Calculated properties

Substitutional nitrogen on the oxygen site in Bi4Ta2O11 in P-1, triclinic (Wyckoff 2i, x = 0.09, y = 0.61, z = 0.12, growth conditions giving the defect its lowest formation energy) was studied in r²SCAN with HSE06 band edges (remark: further charges may be stable), where its formation energy at the VBM for charge state +3 equals -0.36 eV, its formation energy at the VBM for charge state 0 equals 3.33 eV and its formation energy at the VBM for charge state -1 equals 4.36 eV.
SrAgSBr in R-3m was studied in r²SCAN+rVV10, where its electron DOS mass m_de equals 0.42 m_0, its N_C (300 K) equals 6.9e+18 cm⁻³, its energy difference between the first and second conduction bands equals 0.91 eV, its effective hole mass equals 2.7 m_0, its m_dh* equals 4.3 m_0 and its N_V (300 K) equals 2.2e+20 cm⁻³.
Bi4(P2S6)3 in P21/c, monoclinic was studied in r²SCAN+rVV10, where its electron effective mass m* (in-plane) equals 0.54 m_0, its electron DOS mass m_de equals 1.0 m_0, its N_C (300 K) equals 2.5e+19 cm⁻³, its energy difference between the first and second conduction bands equals 0.00 eV, its effective hole mass equals 1.4 m_0 and its in-plane m_h* equals 1.4 m_0.
Within r²SCAN+D3, tetragonal PbWO4 (remark: D3 may have made this false; of the electrons alone, at long wavelengths) is found to have a refractive index (RI) of 2.15 and a birefringence Δn of 0.0642. Experiment gives it a refractive index of 2.269 (stolzite, at 589 nm) and a size of the birefringence of 0.08 (stolzite, at 589 nm).
Within r²SCAN+rVV10, C4H6Ag2F6O7S2 in P-1 is found to have an elastic tensor component C24 of 0.2 GPa, an elastic tensor component C25 of 1.6 GPa, an elastic tensor component C26 of -4.3 GPa, an elastic tensor component C34 of -1.6 GPa, an elastic tensor component C35 of 1.7 GPa and an elastic tensor component C36 of 1.5 GPa.
Within r2SCAN, ScTi2AuN in P4/mmm, tetragonal is found to have an abs(C_Q) for Ti of 53.2 MHz, a highest nuclear quadrupole resonance frequency of titanium of 11.3 MHz, a V_zz(N) of 0.43 ×10²¹ V/m², an EFG asymmetry (N) of 0.12, an abs(C_Q) for N of 0.214 MHz and a highest nuclear quadrupole resonance frequency of nitrogen of 0.167 MHz.
AgCu2PS4 in I-42m, tetragonal was studied in r2SCAN (remark: signs depend on the cell's orientation), where its lattice contribution to the linear electro-optic coefficient r41 equals 0.66 pm/V and its lattice contribution to the linear electro-optic coefficient r63 equals 0.51 pm/V.
Within r2SCAN, RuSbO4 in P21/c, monoclinic (at a temperature of 300 K) is found to have a lattice contribution to the thermal conductivity parallel to a of 39 W m⁻¹ K⁻¹, a κ_L along b of 34 W m⁻¹ K⁻¹ and a c-axis lattice thermal conductivity of 42 W m⁻¹ K⁻¹.
Within r2SCAN, Ba3Pd6In5 in Immm, orthorhombic is found to have a ΔE_f of -0.7 eV atom⁻¹.
A scandium antisite on the gallium site in Sc3GaTe6 in Cmc21, orthorhombic (in the growth regime where the defect forms most readily) was studied in r²SCAN+rVV10 with HSE06 band edges, where its formation energy ΔE_f with the Fermi level at the center of the bandgap equals 0.96 eV.
Within r²SCAN+U, YAg3Ni4O12 in Im-3 is found to have a calculated density of 6.96 g/cm³.
Within HSE06, TlAgSe2 in P-31m is found to have a calculated bandgap of 0.0 eV. Experiment gives TlAgSe2 (phase not stated) a band gap of 0.72 eV.